CaPdF6 (calcium palladium fluoride) (P-31c, No. 163) was studied in r2SCAN, where its ratio of bulk to shear moduli (K/G) equals 1.80, its longitudinal sound velocity equals 3.41 km/s, its transverse sound velocity equals 1.93 km/s, its average acoustic velocity equals 2.14 km/s, its Debye temperature (Θ_D) equals 264 K and its κ_ph,min equals 0.69 W m⁻¹ K⁻¹.
Within r2SCAN, SrLa4ON4 (I4/m, No. 87) is found to have a ratio of bulk to shear moduli (K/G) of 1.81, a longitudinal sound velocity of 5.62 km/s, a transverse sound velocity of 3.17 km/s, an average acoustic velocity of 3.53 km/s, a Debye temperature (Θ_D) of 397 K and a κ_ph,min of 0.95 W m⁻¹ K⁻¹.
HgZnS2 (mercury zinc sulfide) (P3m1, No. 156) was studied in r2SCAN, where its ratio of bulk to shear moduli (K/G) equals 2.94, its longitudinal sound velocity equals 3.96 km/s, its transverse sound velocity equals 1.91 km/s, its average acoustic velocity equals 2.15 km/s, its Debye temperature (Θ_D) equals 227 K and its κ_ph,min equals 0.54 W m⁻¹ K⁻¹.
intermetallic Ti4CoRh3 (P4/mmm, No. 123) was studied in r2SCAN (remark: metallic, and in good metals electrons carry most of the heat), where its ratio of bulk to shear moduli (K/G) equals 3.26, its longitudinal sound velocity equals 5.82 km/s, its transverse sound velocity equals 2.71 km/s, its average acoustic velocity equals 3.06 km/s, its Debye temperature (Θ_D) equals 374 K and its κ_ph,min equals 1.1 W m⁻¹ K⁻¹.
Sr4Zr3O10 (strontium zirconium oxide) (Pbca, No. 61) was studied in r2SCAN, where its ratio of bulk to shear moduli (K/G) equals 1.97, its longitudinal sound velocity equals 6.76 km/s, its transverse sound velocity equals 3.72 km/s, its average acoustic velocity equals 4.15 km/s, its Debye temperature (Θ_D) equals 506 K and its κ_ph,min equals 1.3 W m⁻¹ K⁻¹.
Ba5LaTe6 (barium lanthanum telluride) (C2/m, No. 12) was studied in r²SCAN+rVV10 (remark: metallic, and in good metals electrons carry most of the heat), where its ratio of bulk to shear moduli (K/G) equals 1.79, its longitudinal sound velocity equals 3.44 km/s, its transverse sound velocity equals 1.95 km/s, its average acoustic velocity equals 2.17 km/s, its Debye temperature (Θ_D) equals 187 K and its κ_ph,min equals 0.34 W m⁻¹ K⁻¹.
Within r2SCAN, Y2CoS (yttrium cobalt sulfide) (Cmcm, No. 63) (remark: metallic, and in good metals electrons carry most of the heat) is found to have a ratio of bulk to shear moduli (K/G) of 1.66, a longitudinal sound velocity of 5.30 km/s, a transverse sound velocity of 3.06 km/s, an average acoustic velocity of 3.40 km/s, a Debye temperature (Θ_D) of 364 K and a κ_ph,min of 0.82 W m⁻¹ K⁻¹.
Within r2SCAN, Ca5Ag4Ge (calcium silver germanide) (P4/mmm, No. 123) (remark: metallic, and in good metals electrons carry most of the heat) is found to have a ratio of bulk to shear moduli (K/G) of 2.12, a longitudinal sound velocity of 3.81 km/s, a transverse sound velocity of 2.05 km/s, an average acoustic velocity of 2.29 km/s, a Debye temperature (Θ_D) of 234 K and a κ_ph,min of 0.52 W m⁻¹ K⁻¹.